* Cd2Be3S2Te3 [No. 160]: PET-OMAD-S+D3(BJ) (machine-learned potential) unit cell volume (hexagonal axes) 668.3 Å³, number of formula units Z 3, volume per atom 22.28 Å³
* Pd2V3TeS6 [P-62m]: DFT-r2SCAN cell volume 200.3 Å³, number of atoms in the cell 12
* KZnAl2P3 [No. 40]: DFT-r2SCAN unit cell volume 620.5 Å³, number of atoms in the cell 28
* SrCa2Zn2 [No. 65]: rev-vdW-DF2 cell volume V 314.2 Å³, number of atoms in the cell 10
* InGa3AlAs5 [R3m]: DFT-r2SCAN cell volume (hexagonal axes, 30 atoms) 716.9 Å³
* cubic Na2S: DFT-r2SCAN unit-cell volume 275.4 Å³, number of atoms in the cell 12
* Na2CdO2 [No. 56]: DFT-r2SCAN volume of the unit cell (Z = 4) 303.2 Å³
* high-temperature tetragonal NbO(PO4): DFT-HSE06 volume of the unit cell 171.5 Å³, number of formula units Z 2, volume per atom 12.25 Å³
* Ca2PCl [No. 156]: DFT (LDA) cell volume 107.9 Å³, number of atoms in the cell 4, volume per atom 26.96 Å³
* Sc8Ge4TeSe3 [R-3m]: PET-OMat-S (machine-learned potential) cell volume (hexagonal axes, 48 atoms) 1041 Å³, volume per atom 21.69 Å³
* KAsSe2 [No. 9]: revPBE+D3 unit cell volume (Z = 8) 932.2 Å³
* MnFeSnF6 [No. 5]: DFT-r2SCAN cell volume V 267.6 Å³, number of atoms in the cell 18, volume per atom 14.87 Å³